| compound | symmetry | theory | remark | result |
|---|---|---|---|---|
| tetragonal Li2BaRuSi | P4/nmm | r2SCAN | - | cell volume V 248.9 Å³; number of atoms in the cell 10; volume per atom 24.89 Å³ |
| alpha-PbO | P4/nmm | r²SCAN+rVV10 | - | conventional cell volume 79.31 Å³; number of formula units Z 2 |
| orthorhombic WGeSi | Fmm2 | PET-OMAD-S (machine-learned potential) | - | conventional cell volume (36 atoms) 509.1 Å³ |
| triclinic ordered LaSe1.75S0.25 | P1 | r2SCAN | - | cell volume 310.7 Å³; number of atoms in the cell 12 |
| tetragonal YCo2Sb2 | P4/nmm | r2SCAN | - | unit-cell volume 187.5 Å³; number of atoms in the cell 10 |
| monoclinic NaInAs2O7 | C2 | mBEEF | - | unit-cell volume (Z = 2) 296.4 Å³ |
| TaPd2Cu | I4/mmm | PBEsol | - | volume of the unit cell 114.3 Å³; number of formula units Z 2; volume per atom 14.29 Å³ |
| orthorhombic Sc4Te3SeCl4 | Fmm2 | HSE06+D3 | - | cell volume (Z = 4) 1352 Å³ |
| rhombohedral Ir4Cu3 | R3 | SCAN+rVV10 | doubtful: the cell isn't fully relaxed | unit cell volume (hexagonal axes) 267.2 Å³; number of atoms in the cell 21 |
| rhombohedral Mg8Au6Al | R-3 | r2SCAN | - | unit cell volume (hexagonal axes, 45 atoms) 880.6 Å³ |
| rhombohedral ordered In0.25Ga0.75N | R3m | r2SCAN | - | cell volume (hexagonal axes) 298.8 Å³; number of atoms in the cell 24 |
| tetragonal YTe2 | P4/nmm | vdW-DF-cx | - | volume of the conventional unit cell 170.1 Å³; number of formula units Z 2 |
| monoclinic Ti8Si2C3N | Cm | PBEsol | - | unit-cell volume (Z = 2) 343.7 Å³ |
| monoclinic Ca15Al4Sb6Te12 | C2/m | r²SCAN+rVV10 | - | cell volume (Z = 2) 2293 Å³; volume per atom 30.98 Å³ |
| orthorhombic ScFeGa | Imma | r2SCAN | - | volume of the unit cell (Z = 4) 189.4 Å³ |
| monoclinic Li2MgSnSe4 | Pc | r²SCAN+rVV10 | - | volume of the conventional unit cell 407.7 Å³; number of atoms in the cell 16; volume per atom 25.48 Å³ |
| GaBP2 | P-6m2 | r²SCAN+rVV10 | - | unit cell volume 82.14 Å³; number of formula units Z 1 |
| monoclinic ordered In0.25Ga0.75Te | Pm | r²SCAN+rVV10 | - | cell volume V (24 atoms) 764.6 Å³ |
| In3Sn2GeSb3 | R3 | r2SCAN | - | unit cell volume (hexagonal axes, Z = 3) 761.8 Å³ |
| rhombohedral Cs2LiLuCl6 | R-3m | r2SCAN | - | unit cell volume (hexagonal axes) 1728 Å³; number of formula units Z 6; volume per atom 28.80 Å³ |
| rhombohedral In8N7As | R3 | PET-OMat-S (machine-learned potential) | - | conventional cell volume (hexagonal axes) 777.2 Å³; number of atoms in the cell 48; volume per atom 16.19 Å³ |
| NaCaIrH6 | P4/nmm | HSE06 | - | unit cell volume (Z = 2) 191.6 Å³; volume per atom 10.64 Å³ |
| Zr2MoN | Immm | PET-MAD-S 1.6 (machine-learned potential) | - | cell volume 131.4 Å³; number of atoms in the cell 8 |
| monoclinic Ta3Mo | C2/m | EAM (force field) | - | cell volume (Z = 4) 277.4 Å³; volume per atom 17.34 Å³ |
| trigonal Fe3TiSi2 | P-3m1 | r2SCAN | - | volume of the unit cell 65.40 Å³; number of atoms in the cell 6 |
| rhombohedral CdZnTe2 | R3m | MACE-MPA-0+D3(BJ) (machine-learned potential) | - | cell volume (hexagonal axes) 381.4 Å³; number of formula units Z 3 |
| monoclinic HfSnSi2CGe3 | Cm | HSE06 | - | unit-cell volume 321.5 Å³; number of atoms in the cell 16; volume per atom 20.09 Å³ |
| cubic La3YS4 | Pm-3m | PBEsol | - | volume of the unit cell (8 atoms) 188.0 Å³; volume per atom 23.50 Å³ |
| orthorhombic CrMo2Ir6Zn3 | Cmmm | mBEEF | - | volume of the conventional unit cell (24 atoms) 326.4 Å³ |
| spinel Co3O4 | - | PBEsol | - | unit cell volume (Z = 8) 506.7 Å³ |
| La4SnTe3 | I4/mmm | r²SCAN+rVV10 | - | unit-cell volume (Z = 2) 547.5 Å³ |
| orthorhombic Pt3CdO6 | Cmmm | PET-OMat-S+D3(BJ) (machine-learned potential) | - | volume of the conventional unit cell (Z = 2) 237.9 Å³ |